First-principles data

[r²SCAN+U+rVV10] Na3Tl3NiBr8 in R-3m: density-of-states mass of conduction electrons = 4.5 m0, effective density of states at the conduction band edge at 300 K = 2.4e+20 per cm³, separation between the lowest conduction band and the next one of the same spin = 0.00 eV, hole effective mass = 0.78 m0, valence-band density-of-states effective mass = 1.1 m0, valence band effective density of states Nv at 300 K = 2.9e+19 per cm³
[r²SCAN] CsPaV2O8 in P-3m1: density-of-states mass of conduction electrons = 4.3 m0, effective density of states at the conduction band edge at 300 K = 2.2e+20 per cm³, CB1–CB2 separation = 0.00 eV, hole effective mass = 3.2 m0, valence-band density-of-states effective mass = 9.6 m0, valence band effective density of states Nv at 300 K = 7.5e+20 per cm³
[r²SCAN] ordered AgGaSe1.5S0.5 in C2: density-of-states mass of conduction electrons = 0.13 m0, effective density of states at the conduction band edge at 300 K = 1.2e+18 per cm³, CB1–CB2 separation = 1.70 eV, hole effective mass = 0.68 m0, valence-band density-of-states effective mass = 0.82 m0, valence band effective density of states Nv at 300 K = 1.9e+19 per cm³
[r²SCAN+U] Ba2SrCr2O6 in I4/mmm: density-of-states mass of conduction electrons = 1.7 m0, effective density of states at the conduction band edge at 300 K = 5.5e+19 per cm³, separation between the lowest conduction band and the next one of the same spin = 2.25 eV, hole effective mass = 4.0 m0, valence-band density-of-states effective mass = 5.1 m0, valence band effective density of states Nv at 300 K = 2.9e+20 per cm³
[r²SCAN+rVV10] C6H14S2Te in P-1: density-of-states mass of conduction electrons = 2.2 m0, effective density of states at the conduction band edge at 300 K = 8.1e+19 per cm³, CB1–CB2 separation = 0.50 eV, hole effective mass = 8.4 m0, valence-band density-of-states effective mass = 7.6 m0, valence band effective density of states Nv at 300 K = 5.3e+20 per cm³
[r²SCAN] SrCuSbS3 in P21/m: density-of-states mass of conduction electrons = 1.1 m0, effective density of states at the conduction band edge at 300 K = 3e+19 per cm³, CB1–CB2 separation = 0.36 eV, hole effective mass = 1.6 m0, valence-band density-of-states effective mass = 5.2 m0, valence band effective density of states Nv at 300 K = 3e+20 per cm³
[r²SCAN+rVV10] Fr2LiLaBr6 in Fm-3m: density-of-states mass of conduction electrons = 26 m0, effective density of states at the conduction band edge at 300 K = 3.3e+21 per cm³, CB1–CB2 separation = 0.06 eV, hole effective mass = 1.8 m0, valence-band density-of-states effective mass = 7.2 m0, valence band effective density of states Nv at 300 K = 4.9e+20 per cm³
[r²SCAN+U] Li4MnCr3(PO4)4 in Pm: density-of-states mass of conduction electrons = 3.9 m0, effective density of states at the conduction band edge at 300 K = 1.9e+20 per cm³, separation between the lowest conduction band and the next one of the same spin = 0.33 eV, separation between Ec↑ and Ec↓ = 0.27 eV, hole effective mass = 3.4 m0, valence-band density-of-states effective mass = 5.7 m0
[r²SCAN+rVV10] Ge(NH2)2F2 in C2/m: density-of-states mass of conduction electrons = 0.43 m0, effective density of states at the conduction band edge at 300 K = 7.1e+18 per cm³, CB1–CB2 separation = 2.48 eV, hole effective mass = 1.1 m0, valence-band density-of-states effective mass = 6.2 m0, valence band effective density of states Nv at 300 K = 3.9e+20 per cm³
[r²SCAN] AgPdIO6 in P-31c: density-of-states mass of conduction electrons = 4.3 m0, effective density of states at the conduction band edge at 300 K = 2.3e+20 per cm³, CB1–CB2 separation = 0.12 eV, hole effective mass = 1.7 m0, valence-band density-of-states effective mass = 3.4 m0, valence band effective density of states Nv at 300 K = 1.6e+20 per cm³
[r²SCAN+U] Rb2NaUCl6 in P2_1/c: density-of-states mass of conduction electrons = 15 m0, effective density of states at the conduction band edge at 300 K = 1.5e+21 per cm³, separation between the lowest conduction band and the next one of the same spin = 0.00 eV, separation between Ec↑ and Ec↓ = 0.14 eV, valence-band density-of-states effective mass = 31 m0, valence band effective density of states Nv at 300 K = 4.3e+21 per cm³
[r²SCAN+rVV10] K2Tl3Cl5 in C2/m: density-of-states mass of conduction electrons = 2.0 m0, effective density of states at the conduction band edge at 300 K = 7e+19 per cm³, CB1–CB2 separation = 0.34 eV, hole effective mass = 3.8 m0, valence-band density-of-states effective mass = 8.0 m0, valence band effective density of states Nv at 300 K = 5.7e+20 per cm³
[r²SCAN] NaLiGeF6 in P312: density-of-states mass of conduction electrons = 0.70 m0, effective density of states at the conduction band edge at 300 K = 1.5e+19 per cm³, CB1–CB2 separation = 4.51 eV, hole effective mass = 32 m0, valence-band density-of-states effective mass = 36 m0, valence band effective density of states Nv at 300 K = 5.4e+21 per cm³
[r²SCAN+U] Ba2MnO4 in Pnma: density-of-states mass of conduction electrons = 5.9 m0, effective density of states at the conduction band edge at 300 K = 3.6e+20 per cm³, separation between the lowest conduction band and the next one of the same spin = 0.00 eV, hole effective mass = 21 m0, valence-band density-of-states effective mass = 15 m0, valence band effective density of states Nv at 300 K = 1.5e+21 per cm³
[r²SCAN] PtRhSnO6 in P4_2nm: density-of-states mass of conduction electrons = 13 m0, effective density of states at the conduction band edge at 300 K = 1.2e+21 per cm³, separation between the lowest conduction band and the next one of the same spin = 0.00 eV, hole effective mass = 6.7 m0, valence-band density-of-states effective mass = 11 m0, valence band effective density of states Nv at 300 K = 9.2e+20 per cm³
[r²SCAN] Nb3Cl7 in Cmce: density-of-states mass of conduction electrons = 16 m0, effective density of states at the conduction band edge at 300 K = 1.6e+21 per cm³, CB1–CB2 separation = 0.00 eV, hole effective mass = 15 m0, valence-band density-of-states effective mass = 13 m0, valence band effective density of states Nv at 300 K = 1.2e+21 per cm³
[r²SCAN+rVV10] MnS2 in P63mc: density-of-states mass of conduction electrons = 2.4 m0, effective density of states at the conduction band edge at 300 K = 9.3e+19 per cm³, separation between the lowest conduction band and the next one of the same spin = 0.00 eV, hole effective mass = 0.63 m0, valence-band density-of-states effective mass = 1.1 m0, valence band effective density of states Nv at 300 K = 2.8e+19 per cm³
[r²SCAN] TlFeNpO6 in P-31c: density-of-states mass of conduction electrons = 1.4 m0, effective density of states at the conduction band edge at 300 K = 4.2e+19 per cm³, separation between the lowest conduction band and the next one of the same spin = 0.35 eV, hole effective mass = 22 m0, valence-band density-of-states effective mass = 18 m0, valence band effective density of states Nv at 300 K = 2e+21 per cm³
[r²SCAN] PbGe4O9 in C2: density-of-states mass of conduction electrons = 4.7 m0, effective density of states at the conduction band edge at 300 K = 2.6e+20 per cm³, CB1–CB2 separation = 1.16 eV, hole effective mass = 4.6 m0, valence-band density-of-states effective mass = 8.3 m0, valence band effective density of states Nv at 300 K = 6e+20 per cm³
[r²SCAN+U] K2NaTiF6 in Immm: density-of-states mass of conduction electrons = 15 m0, effective density of states at the conduction band edge at 300 K = 1.5e+21 per cm³, separation between the lowest conduction band and the next one of the same spin = 0.00 eV, separation between Ec↑ and Ec↓ = 0.62 eV, hole effective mass = 29 m0, valence-band density-of-states effective mass = 10 m0
[r²SCAN] Rb4K3AgF8 in R-3m: density-of-states mass of conduction electrons = 0.64 m0, effective density of states at the conduction band edge at 300 K = 1.3e+19 per cm³, CB1–CB2 separation = 2.36 eV, hole effective mass = 19 m0, valence-band density-of-states effective mass = 29 m0, valence band effective density of states Nv at 300 K = 4e+21 per cm³
[r²SCAN] Cs3TmF6 in P-1: density-of-states mass of conduction electrons = 0.49 m0, effective density of states at the conduction band edge at 300 K = 8.6e+18 per cm³, CB1–CB2 separation = 1.27 eV, hole effective mass = 9.0 m0, valence-band density-of-states effective mass = 9.1 m0, valence band effective density of states Nv at 300 K = 6.9e+20 per cm³
[r²SCAN+rVV10] C7H8IN in P212121: density-of-states mass of conduction electrons = 10 m0, effective density of states at the conduction band edge at 300 K = 8.4e+20 per cm³, CB1–CB2 separation = 0.00 eV, hole effective mass = 2.8 m0, valence-band density-of-states effective mass = 2.7 m0, valence band effective density of states Nv at 300 K = 1.1e+20 per cm³
[r²SCAN+rVV10] Ba(OH)Br·2H2O in P4/nmm: density-of-states mass of conduction electrons = 0.90 m0, effective density of states at the conduction band edge at 300 K = 2.1e+19 per cm³, CB1–CB2 separation = 0.15 eV, hole effective mass = 5.0 m0, valence-band density-of-states effective mass = 8.7 m0, valence band effective density of states Nv at 300 K = 6.5e+20 per cm³